Calculated properties

| Compound | Space group | Theory | Cell volume V (4 atoms) [Å³] | Volume per atom [Å³] |
|---|---|---|---|---|
| tetragonal Cd2TeSe | P4/mmm | DFT (PBEsol) | 99.18 | 24.79 |